DFT results

r²SCAN gives IrSbP (No. 14) (300 K) a frequency at which the normalised accumulated lattice thermal conductivity reaches 50% of 74 cm⁻¹ and a frequency at which the normalised accumulated lattice thermal conductivity reaches 90% of 128 cm⁻¹.